Computed values

Calculations on the Mössbauer hyperfine parameters of 119Sn in In14SnBi (space group P4/mmm, No. 123) with r²SCAN yield an isomer shift against CaSnO3 or SnO2 (Sn) of 2.84 mm/s, a quadrupole splitting (Sn) of -0.26 mm/s, a field gradient Vzz (Sn) of 3.17 ×10²¹ V/m² and a field gradient's asymmetry (Sn) of 0.00.
With r²SCAN, we obtain for the Mössbauer hyperfine parameters of 119Sn in SrMgInSn2 (space group I-4m2, No. 119) an isomer shift against CaSnO3 or SnO2 (Sn) of 2.23 mm/s, a quadrupole splitting (Sn) of 1.45 mm/s, a field gradient Vzz (Sn) of -16.4 ×10²¹ V/m² and a field gradient's asymmetry (Sn) of 0.65.
With r²SCAN+rVV10, we obtain for the Mössbauer hyperfine parameters of 119Sn in C10H18P2Sn (space group C2/c, No. 15) an isomer shift against CaSnO3 or SnO2 (Sn) of 3.03 mm/s, a quadrupole splitting (Sn) of -0.03 mm/s, a field gradient Vzz (Sn) of 0.41 ×10²¹ V/m² and a field gradient's asymmetry (Sn) of 0.09.
With r²SCAN, we obtain for the Mössbauer hyperfine parameters of 119Sn in InGaSn (space group Fmmm, No. 69) an isomer shift against CaSnO3 or SnO2 (Sn) of 2.92 mm/s, a quadrupole splitting (Sn) of 0.21 mm/s, a field gradient Vzz (Sn) of -2.34 ×10²¹ V/m² and a field gradient's asymmetry (Sn) of 0.72.
With r²SCAN, we obtain for the Mössbauer hyperfine parameters of 119Sn in AgAu9Sn2 (space group P-1, No. 2) an isomer shift against CaSnO3 or SnO2 (Sn) of 2.44 mm/s, a quadrupole splitting (Sn) of -1.19 mm/s, a field gradient Vzz (Sn) of 12.6 ×10²¹ V/m² and a field gradient's asymmetry (Sn) of 0.92.
Calculations on the Mössbauer hyperfine parameters of 119Sn in YSc2SnC (space group P4/mmm, No. 123) with r²SCAN yield an isomer shift against CaSnO3 or SnO2 (Sn) of 1.65 mm/s, a quadrupole splitting (Sn) of -0.55 mm/s, a field gradient Vzz (Sn) of 6.67 ×10²¹ V/m² and a field gradient's asymmetry (Sn) of 0.00.
With r²SCAN+rVV10, we obtain for the 119Sn Mössbauer spectrum of CsSnAs (space group C2/m) an isomer shift against CaSnO3 or SnO2 (Sn) of 2.60 mm/s, a quadrupole splitting (Sn) of -1.75 mm/s, a field gradient Vzz (Sn) of 19.5 ×10²¹ V/m² and a field gradient's asymmetry (Sn) of 0.74.
With r²SCAN, we obtain for the 119Sn Mössbauer spectrum of Mg12In3Sn (space group P4/mmm) an isomer shift against CaSnO3 or SnO2 (Sn) of 2.06 mm/s.